DFT results

Cu4PdSr (P-6m2) by PBEsol => lowest optical-branch frequency at the BZ center (negative for an imaginary mode) 79.18 1/cm, basal-plane ρe-ph at 300 K 8.024 micro-ohm cm, c-axis ρe-ph at 300 K 8.038 micro-ohm cm, electron-phonon coupling parameter 0.159, electronic mean free path ℓ at 300 K 22.61 nm
Co2PtSb6 (P-31m) by r2SCAN => electron occupation of the 3d subshell per cobalt atom 8.1, occupied Co 3d band center relative to the Fermi level -1.57 eV, electron occupation of the 5d subshell per platinum atom 9.0, occupied Pt 5d band center relative to the Fermi level -3.79 eV, electron occupation of the 5s subshell per antimony atom 1.7, occupied Sb 5s band center relative to the Fermi level -9.21 eV
Sc4Ru2RhSn (R-3m) by r2SCAN => optical reflectivity R at 450 nm 40 %, optical reflectivity R at 550 nm 40 %, optical reflectivity R at 633 nm 47 %, optical reflectivity R at 650 nm 49 %
Mn2YP2 (I4/mmm) by r2SCAN => average Bader volume of Y 15.3 Å3, average Bader volume of Mn 11.6 Å3, average Bader volume of P 21.0 Å3
Sr3P2S8 (R-3c) by r²SCAN+rVV10 => Sr-site Vzz -4.65 ×10²¹ V/m², EFG asymmetry parameter η at the Sr site 0.42, magnitude of CQ(Sr) 34.3 MHz, highest-frequency Sr NQR line 5.64 MHz, P-site Vzz 0.88 ×10²¹ V/m², EFG asymmetry parameter η at the P site 0.00
calcite-type magnesium carbonate by r2SCAN (remark: of the electrons alone, at long wavelengths) => optical refractive index 1.63, Δn 0.177; vs experiment: refractive index 1.65 (magnesite, orientation-averaged, visible, relative to air), size of the birefringence 0.202 (magnesite, single crystal, at 589 nm)
Hg4Te3Se (Pmn21) by r²SCAN+rVV10 => density of states at the Fermi energy including spin-orbit interaction 0.00 per eV per atom
Ca2VP3O11 (P21/c) by r²SCAN+U => hole effective density of states (Nv) at 300 K 1.1e+21 cm⁻³, energy separation to the next valence band of the same spin 0.00 eV, depth of the opposite-spin valence-band top below the VBM 1.27 eV
TiRu2Ni (P4/mmm), on the lattice of WRu2Ni by MACE-MPA-0 (machine-learned potential) => G_Hill 60.95 GPa, Young's modulus (Voigt–Reuss–Hill average) 163.8 GPa, elastic constant C11 292.3 GPa, elastic constant C12 147.6 GPa, elastic constant C13 174.3 GPa, elastic constant C33 161.6 GPa
P4ON6 (Pnnm) by r2SCAN => energy above the hull (EAH) 0.0 meV per atom, cohesive energy of the solid 4.76 eV atom⁻¹, density 2.59 g/cm³
Nb2Ti3C4 (C2/m), substitutional B on the C site (BC) (next to 1 Nb and 5 Ti), 1 of 12 replaced by MACE-MPA-0 (machine-learned potential) => substitution energy 0.98 eV
CuRbAsCl6 (C2) by r²SCAN+U+rVV10 => electron occupation of the 4p subshell per rubidium atom 6.0, rubidium 4p band centre (filled states only, valence band top at zero) -9.13 eV, electron occupation of the 3d subshell per copper atom 9.3, copper 3d band centre (filled states only, valence band top at zero) -3.73 eV, electron occupation of the 4s subshell per arsenic atom 1.9, arsenic 4s band centre (filled states only, valence band top at zero) -8.95 eV